DFT results

crystal & symmetry & system & functional & remark & result \\
\hline
NbRu$_5$C$_4$ & P4/mmm & - & r2SCAN meta-GGA & doubtful & density of electronic states g(E) within roughly 0.2 eV on either side of the Fermi level 0.593 states/eV per atom \\
PdIn & Pm-3m & - & optB88-vdW & - & density of electronic states g(E) within roughly 0.2 eV on either side of the Fermi level 0.400 states/eV per atom; average Fermi velocity 8.876 10⁵ m/s \\
CdCu$_6$In & P-6m2 & - & optB86b-vdW & doubtful & density of electronic states g(E) within roughly 0.2 eV on either side of the Fermi level 0.329 states/eV per atom \\
ordered PbGe$_{0.75}$Sn$_{0.25}$ & Cmm2 & - & LAK & - & density of electronic states g(E) within roughly 0.2 eV on either side of the Fermi level 0.210 states/eV per atom \\
yttrium hypocarbide electride & - & sheared by +4.5% between the [11-20] and [1-100] axes & DFT-LDA & - & density of electronic states g(E) within roughly 0.2 eV on either side of the Fermi level 0.937 states/eV per atom; average Fermi velocity 2.241 10⁵ m/s \\
CuCoCl$_3$I & P1 & - & GGA-PBEsol & - & density of electronic states g(E) within roughly 0.2 eV on either side of the Fermi level 0.767 states/eV per atom; degree of spin polarisation around E$_F$ -71.73 %; largest atomic spin magnetic moment 2.457 Bohr magnetons \\
Ag$_7$In & Fmmm & - & GGA-PBEsol & - & density of electronic states g(E) within roughly 0.2 eV on either side of the Fermi level 0.282 states/eV per atom; G$_{VRH}$ 30.34 GPa; Young's modulus E in the Hill approximation 83.52 GPa; Voigt-Reuss-Hill Poisson ratio ν$_{VRH}$ 0.376; v$_L$ (polycrystal) 3.817 km s⁻¹; aggregate shear-wave velocity V$_S$ 1.699 km s⁻¹ \\
PtInSi & P4/nmm & +1.5% uniaxial strain along [110] & HSE06 hybrid DFT & - & density of electronic states g(E) within roughly 0.2 eV on either side of the Fermi level 0.261 states/eV per atom \\
PdNiGe & P4/nmm & +0.5% uniaxial deformation along [110] & HSE06 hybrid DFT & - & density of electronic states g(E) within roughly 0.2 eV on either side of the Fermi level 0.132 states/eV per atom; total energy per atom referenced to zero strain 0.224 meV/atom; σ$_{uniaxial}$ (tensile > 0) 1.093 GPa \\
In$_2$GaN$_2$As & P3m1 & - & vdW-DF-C09 & - & density of electronic states g(E) within roughly 0.2 eV on either side of the Fermi level 0.222 states/eV per atom \\
Zr$_3$SSe$_3$Te$_2$ & P3m1 & -2.4% isotropic strain within the (0001) plane & MS-B86bl & - & density of electronic states g(E) within roughly 0.2 eV on either side of the Fermi level 0.251 states/eV per atom \\
Nb2Ge & P-62m & - & r2SCAN meta-GGA & - & density of electronic states g(E) within roughly 0.2 eV on either side of the Fermi level 0.916 states/eV per atom \\
Ga$_3$B$_2$NAs$_4$ & R3m & - & SOGGA & - & density of electronic states g(E) within roughly 0.2 eV on either side of the Fermi level 0.090 states/eV per atom \\
Pb$_3$Ge$_5$ & R3m & constrained to the Sn$_3$Ge$_5$ lattice & WC & - & density of electronic states g(E) within roughly 0.2 eV on either side of the Fermi level 0.209 states/eV per atom \\
In$_2$SSe$_2$ & Immm & - & WC & - & density of electronic states g(E) within roughly 0.2 eV on either side of the Fermi level 0.265 states/eV per atom \\
LaSb (lanthanum monoantimonide) & P4/mmm & - & SCAN+rVV10 & doubtful & density of electronic states g(E) within roughly 0.2 eV on either side of the Fermi level 0.399 states/eV per atom; average Fermi velocity 3.874 10⁵ m/s \\